Simulation summary

| Crystal | Space group | Method | Result |
|---|---|---|---|
| Mn$_{5}$Pd$_{6}$Sb | P2/m, no. 10 | r2SCAN | energy above hull 43 meV/atom; cohesive energy 4.09 eV/atom; states at Fermi level 0.36 per eV per atom; unenhanced Sommerfeld coefficient 10.3 mJ/(mol K²); density 9.30 g/cm³; formation energy with spin-orbit coupling -0.478 eV/atom |
| La$_{2}$Cu$_{4}$Ga$_{3}$Al | P$\bar{4}$m2, no. 115 | r2SCAN | energy above hull 35 meV/atom; cohesive energy 4.02 eV/atom; states at Fermi level 0.58 per eV per atom; unenhanced Sommerfeld coefficient 13.6 mJ/(mol K²); density 6.94 g/cm³ |
| Y$_{3}$Pt$_{4}$Sn$_{4}$ | Immm, no. 71 | r2SCAN | energy above hull 175 meV/atom; cohesive energy 5.28 eV/atom; states at Fermi level 0.40 per eV per atom; unenhanced Sommerfeld coefficient 10.3 mJ/(mol K²); density 10.45 g/cm³; formation energy with spin-orbit coupling -0.879 eV/atom |
| Ag$_{4}$Au | C2/m, no. 12 | r2SCAN | energy above hull 8 meV/atom; cohesive energy 3.02 eV/atom; states at Fermi level 0.25 per eV per atom; unenhanced Sommerfeld coefficient 2.90 mJ/(mol K²); density 12.05 g/cm³; formation energy with spin-orbit coupling -0.039 eV/atom |
| Co$_{2}$ZnAl | Fm$\bar{3}$m, no. 225 | r2SCAN | energy above hull 96 meV/atom; cohesive energy 3.83 eV/atom; states at Fermi level 0.31 per eV per atom; unenhanced Sommerfeld coefficient 2.96 mJ/(mol K²); density 7.60 g/cm³ |
| Fe$_{4}$SnP$_{12}$ | Im$\bar{3}$, no. 204 | r2SCAN | energy above hull 124 meV/atom; cohesive energy 3.92 eV/atom; states at Fermi level 0.18 per eV per atom; unenhanced Sommerfeld coefficient 7.1 mJ/(mol K²); density 4.95 g/cm³; formation energy with spin-orbit coupling -0.236 eV/atom |
| Sr$_{2}$FePtO$_{6}$ | C2/m, no. 12 | r2SCAN+U | energy above hull 0.0 meV/atom; states at Fermi level 0.39 per eV per atom; unenhanced Sommerfeld coefficient 9.3 mJ/(mol K²); density 7.11 g/cm³; formation energy with spin-orbit coupling -2.047 eV/atom |
| La4SnSb2 | I-42d | r2SCAN+rVV10 | energy above hull 1 meV/atom; cohesive energy 4.92 eV/atom; states at Fermi level 1.09 per eV per atom; unenhanced Sommerfeld coefficient 17.92 mJ/(mol K²); density 6.65 g/cm³; formation energy with spin-orbit coupling -1.209 eV/atom |
| MnRh$_{4}$In$_{3}$ | P4/mmm, no. 123 | r2SCAN | energy above hull 0.0 meV/atom; cohesive energy 4.56 eV/atom; states at Fermi level 0.19 per eV per atom; unenhanced Sommerfeld coefficient 3.52 mJ/(mol K²); density 10.62 g/cm³ |
| Pt$_{5}$GeSb | P4/mmm, no. 123 | r2SCAN | energy above hull 56 meV/atom; cohesive energy 5.25 eV/atom; states at Fermi level 0.47 per eV per atom; unenhanced Sommerfeld coefficient 7.70 mJ/(mol K²); density 16.74 g/cm³; formation energy with spin-orbit coupling -0.227 eV/atom |
| Sc$_{2}$HfZrN$_{4}$ | P2/m, no. 10 | r2SCAN | energy above hull 10 meV/atom; cohesive energy 7.01 eV/atom; states at Fermi level 0.23 per eV per atom; unenhanced Sommerfeld coefficient 4.32 mJ/(mol K²); density 7.45 g/cm³; formation energy with spin-orbit coupling -2.101 eV/atom |
| La$_{2}$PmCuS$_{5}$ | Cmc2$_{1}$, no. 36 | r2SCAN | energy above hull 21 meV/atom; states at Fermi level 0.02 per eV per atom; unenhanced Sommerfeld coefficient 0.45 mJ/(mol K²); density 5.27 g/cm³ |
| V$_{7}$Ga | I4/mmm, no. 139 | r2SCAN | energy above hull 40 meV/atom; cohesive energy 4.55 eV/atom; states at Fermi level 0.78 per eV per atom; unenhanced Sommerfeld coefficient 14.72 mJ/(mol K²); density 6.47 g/cm³ |
| Ba$_{8}$In$_{2}$Ge | C2/m, no. 12 | r2SCAN | energy above hull 30 meV/atom; cohesive energy 2.67 eV/atom; states at Fermi level 0.36 per eV per atom; unenhanced Sommerfeld coefficient 9.3 mJ/(mol K²); density 4.67 g/cm³ |
| MgZnGa4 | Pmmm | r2SCAN | energy above hull 112 meV/atom; cohesive energy 2.39 eV/atom; states at Fermi level 0.34 per eV per atom; unenhanced Sommerfeld coefficient 4.86 mJ/(mol K²); density 5.84 g/cm³ |
| Nb4Fe5Zn | P4/mmm | r2SCAN | energy above hull 133 meV/atom; cohesive energy 4.98 eV/atom; states at Fermi level 0.54 per eV per atom; unenhanced Sommerfeld coefficient 12.8 mJ/(mol K²); density 8.40 g/cm³ |
| Sr$_{2}$Pd$_{2}$Cu | Immm, no. 71 | r2SCAN | energy above hull 0.0 meV/atom; cohesive energy 3.62 eV/atom; states at Fermi level 0.31 per eV per atom; unenhanced Sommerfeld coefficient 3.65 mJ/(mol K²); density 6.48 g/cm³ |
| RbKBiO$_{3}$ | C2/c, no. 15 | r2SCAN | energy above hull 94 meV/atom; cohesive energy 3.41 eV/atom; states at Fermi level 0.17 per eV per atom; unenhanced Sommerfeld coefficient 2.40 mJ/(mol K²); density 5.04 g/cm³; formation energy with spin-orbit coupling -1.272 eV/atom |
| Mg2Ni3Cu | R-3m | r2SCAN | energy above hull 19 meV/atom; cohesive energy 3.68 eV/atom; states at Fermi level 0.71 per eV per atom; unenhanced Sommerfeld coefficient 10.08 mJ/(mol K²); density 6.09 g/cm³ |
| TiNi2Cu | Pmmn | r2SCAN | energy above hull 23 meV/atom; cohesive energy 4.80 eV/atom; states at Fermi level 0.51 per eV per atom; unenhanced Sommerfeld coefficient 4.84 mJ/(mol K²); density 8.05 g/cm³ |
| La$_{5}$Cu$_{2}$Ga$_{3}$Al$_{15}$ | I4mm, no. 107 | r2SCAN | energy above hull 7 meV/atom; cohesive energy 4.08 eV/atom; states at Fermi level 0.47 per eV per atom; unenhanced Sommerfeld coefficient 27.8 mJ/(mol K²); density 4.71 g/cm³ |
| YAg6In6 | Immm | r2SCAN | energy above hull 1 meV/atom; cohesive energy 2.95 eV/atom; states at Fermi level 0.29 per eV per atom; unenhanced Sommerfeld coefficient 9.0 mJ/(mol K²); density 8.75 g/cm³ |
| Ti$_{6}$PtBi$_{2}$ | P$\bar{6}$2m, no. 189 | r2SCAN | energy above hull 73 meV/atom; cohesive energy 4.64 eV/atom; states at Fermi level 0.63 per eV per atom; unenhanced Sommerfeld coefficient 13.41 mJ/(mol K²); density 8.71 g/cm³; formation energy with spin-orbit coupling -0.358 eV/atom |
| ZnIn | P6$_{3}$/mmc, no. 194 | r2SCAN | energy above hull 23 meV/atom; cohesive energy 1.92 eV/atom; states at Fermi level 0.30 per eV per atom; unenhanced Sommerfeld coefficient 1.42 mJ/(mol K²); density 7.10 g/cm³ |
| Au4SnBi5 | C2/m | r2SCAN+rVV10 | energy above hull 77 meV/atom; cohesive energy 3.10 eV/atom; states at Fermi level 0.35 per eV per atom; unenhanced Sommerfeld coefficient 8.1 mJ/(mol K²); density 11.96 g/cm³; formation energy with spin-orbit coupling 0.062 eV/atom |
| ScMoGe | P4/nmm | r2SCAN | energy above hull 52 meV/atom; cohesive energy 5.07 eV/atom; states at Fermi level 0.73 per eV per atom; unenhanced Sommerfeld coefficient 5.19 mJ/(mol K²); density 6.69 g/cm³ |
| Y$_{3}$Sc$_{2}$Sb$_{3}$ | P6$_{3}$/mcm, no. 193 | r2SCAN+rVV10 | energy above hull 33 meV/atom; cohesive energy 4.82 eV/atom; states at Fermi level 0.58 per eV per atom; unenhanced Sommerfeld coefficient 10.88 mJ/(mol K²); density 5.92 g/cm³; formation energy with spin-orbit coupling -1.090 eV/atom |
| Pd$_{5}$Pt$_{2}$Al | Pbam, no. 55 | r2SCAN | energy above hull 7 meV/atom; cohesive energy 4.79 eV/atom; states at Fermi level 1.10 per eV per atom; unenhanced Sommerfeld coefficient 20.80 mJ/(mol K²); density 13.34 g/cm³; formation energy with spin-orbit coupling -0.356 eV/atom |
| SrCaAuSi$_{3}$ | Fmmm, no. 69 | r2SCAN | energy above hull 7 meV/atom; cohesive energy 4.23 eV/atom; states at Fermi level 0.12 per eV per atom; unenhanced Sommerfeld coefficient 1.68 mJ/(mol K²); density 5.04 g/cm³; formation energy with spin-orbit coupling -0.696 eV/atom |
| ZrAuZn$_{11}$ | C2/m, no. 12 | r2SCAN | energy above hull 19 meV/atom; cohesive energy 2.12 eV/atom; states at Fermi level 0.21 per eV per atom; unenhanced Sommerfeld coefficient 6.4 mJ/(mol K²); density 8.59 g/cm³; formation energy with spin-orbit coupling -0.180 eV/atom |
| Zr$_{3}$Co$_{2}$Cu$_{3}$ | P$\bar{6}$2m, no. 189 | r2SCAN | energy above hull 116 meV/atom; cohesive energy 4.91 eV/atom; states at Fermi level 0.76 per eV per atom; unenhanced Sommerfeld coefficient 14.40 mJ/(mol K²); density 7.71 g/cm³ |
| Mg$_{3}$Zn$_{6}$Ga$_{5}$ | Pmmn, no. 59 | r2SCAN | energy above hull 41 meV/atom; cohesive energy 2.08 eV/atom; states at Fermi level 0.21 per eV per atom; unenhanced Sommerfeld coefficient 7.0 mJ/(mol K²); density 5.70 g/cm³ |